Computed values

DFT-r2SCAN gives Hf2TlB3 in P-3m1 a volume of the conventional unit cell of 160.6 Å³ and a number of atoms in the cell of 12.
DFT-HSE06 gives Br2ClCsIn2 in I4/mmm a cell volume of 478.4 Å³, a number of atoms in the cell of 12 and a volume per atom of 39.87 Å³.